LaMnCo2 (Pmmn) by DFT (r2SCAN) → unit-cell volume (Z = 2) 154.5 Å³
Cs3InO3 (C2/m) by DFT (r2SCAN) → unit-cell volume 709.2 Å³, number of formula units Z 4
vacancy-ordered double perovskite Rb2SnCl6 (Fm-3m) by DFT (PBEsol) → unit cell volume (Z = 4) 1031 Å³
TaTiW2 (Pmmm) by DFT (PBEsol) → volume of the conventional unit cell (Z = 1) 64.13 Å³
Co7NiCu2 (R-3m) by DFT (r2SCAN) → unit-cell volume (hexagonal axes, Z = 3) 326.7 Å³
SnNbPt2Se8 (P2/m) by r2SCAN+rVV10 → cell volume 281.9 Å³, number of formula units Z 1
trilithium borate (P63/m) by DFT (r2SCAN) → volume of the unit cell 147.8 Å³, number of formula units Z 2
Rb2MgCl2Br2 (I4/mmm) by DFT (r2SCAN) → conventional cell volume 429.1 Å³, number of formula units Z 2
carborundum (P21) by SevenNet-l3i5 (machine-learned potential) → cell volume V (12 atoms) 130.5 Å³, volume per atom 10.87 Å³
Cl6CrCs2Fe (C2/m) by r2SCAN+U → cell volume V 570.2 Å³, number of atoms in the cell 20
Bi2InRh3 (P-6c2) by rev-vdW-DF2 → cell volume V (Z = 2) 250.2 Å³
In4SbTe3 (I4/mmm) by PET-MAD-S 1.6 (machine-learned potential) → volume of the unit cell (Z = 2) 472.9 Å³
L12 Cu3Ag (Pm-3m) by optB86b-vdW → unit cell volume (4 atoms) 52.40 Å³
NaMnAsO4 (Pnma) by r2SCAN+rVV10 → unit cell volume 350.8 Å³, number of formula units Z 4
F6Na2PbZn (Fm-3m) by optB88-vdW → unit cell volume 690.0 Å³, number of atoms in the cell 40, volume per atom 17.25 Å³
In3IrSc12 (P4/mmm) by DFT (r2SCAN) → volume of the unit cell 356.6 Å³, number of formula units Z 1, volume per atom 22.29 Å³
CrITe (I41md) by r2SCAN+rVV10 → cell volume 704.6 Å³, number of formula units Z 8
Fe4NiO8 (C2/m) by r2SCAN+U → unit cell volume (Z = 2) 279.2 Å³, volume per atom 10.74 Å³
Ba2ZrGeO6 (I4/mmm) by hybrid DFT (HSE06) → cell volume V 262.3 Å³, number of formula units Z 2
Li2ZrN2 (P-3m1) by DFT (r2SCAN) → unit cell volume (5 atoms) 50.55 Å³
O8PSc2V (I-4m2) by DFT (PBEsol) → conventional cell volume 265.5 Å³, number of formula units Z 2
CaGe2In2 (C2/m) by PET-MAD-S 1.6 (machine-learned potential) → unit cell volume (Z = 2) 252.8 Å³, volume per atom 25.28 Å³
AuSnF9 (P-3) by r2SCAN+rVV10 → conventional cell volume (Z = 2) 278.5 Å³
Li2CdSnTeSe3 (Cm) by hybrid DFT (HSE06) → conventional cell volume 443.3 Å³, number of formula units Z 2, volume per atom 27.71 Å³
LaO2SeY (P21/m) by DFT (r2SCAN) → volume of the conventional unit cell 203.3 Å³, number of formula units Z 2
Ca7Sc16Se32Zn (C2/m) by HSEsol → unit cell volume 2731 Å³, number of atoms in the cell 112
tungsten(IV) chloride (Fdd2) by DFT (r2SCAN) → unit-cell volume 985.6 Å³, number of atoms in the cell 40, volume per atom 24.64 Å³
LaScCo2C2 (P21) by DFT (PBEsol) → conventional cell volume 157.6 Å³, number of formula units Z 2
C13H10BrNO2 (P-1) by r2SCAN+rVV10 → unit cell volume (54 atoms) 555.1 Å³, volume per atom 10.28 Å³
MoSSe (P63mc) by CHGNet 0.3.0+D3(BJ) (machine-learned potential) → unit-cell volume (Z = 2) 110.4 Å³
Cr2GeN (Cmcm) by DFT (r2SCAN) → cell volume 187.7 Å³, number of formula units Z 4
CuInO (C2/m) by SevenNet-0 (machine-learned potential) → volume of the conventional unit cell 407.7 Å³, number of atoms in the cell 24